Computed values

Sr2Ir2O7 (#227) by r²SCAN, with independent particles → Im(ñ) of the film at 248 nm 0.95, 248 nm refractive index (RI) of the film 1.68